DFT results

Within EV93, BaCaAl4O8 in Pm is found to have a median energy of the optical transitions of 11.72 eV.